DFT results

[r2SCAN+rVV10] Ag3LiSe2 (space group Pn-3m, no. 224): shear modulus = 10 GPa, Young's modulus = 30 GPa
[DFT (r2SCAN)] TaW4 (space group I4/m): unscreened plasma energy of free electrons = 6.72 eV, plasmonic quality −ε1/ε2 at 633 nm = 0.08, sunlight absorbed by an opaque piece = 38 %, daylight through a 10 nm film = 20 %, width of hyperbolic range = 0.00 eV, mean interband ε2 from 800 to 2500 nm = 30
[r2SCAN+rVV10] hexagonal CdSe(0001)A/hexagonal MoSe2(0001): work of separation = 0.324 J/m², shortest distance across = 3.32 Å, interface dipole = 0.259 eV
[DFT (LDA)] ZnCd2MgS3Te (space group Pm, no. 6): shear modulus (Hill average) = 16.35 GPa, Young's modulus (Hill average) = 45.25 GPa, highest zone-centre vibration of the computed cell = 346.0 cm⁻¹, Poisson's ratio (Hill average) = 0.384, longitudinal speed of sound in a polycrystal = 4.324 km/s, transverse speed of sound in a polycrystal = 1.877 km/s
[r2SCAN+U] Ti2GeO6 (space group Ibam): density = 2.79 g/cm³, energy above competing phases = 130 meV/atom
[AM05] Ga3ZnLa, slab cut parallel to the (100) plane, approximately 9 Å thick, with Tl on the outermost Ga sites (remark: doubtful): density of states within about 0.2 eV of the Fermi level = 0.371 states/eV per atom
[r2SCAN+rVV10] amorphous Si84Sr16 oxide (remark: a learned potential made the glass): harmonic heat capacity (500 K) = 0.842 J/(g K), harmonic heat capacity (600 K) = 0.894 J/(g K)
[DFT (r2SCAN)] Al2Fe3V (space group P-3m1, no. 164): density = 6.23 g/cm³, energy above competing phases = 59 meV/atom, cohesive energy = 4.51 eV/atom, states at Fermi level = 0.62 per eV per atom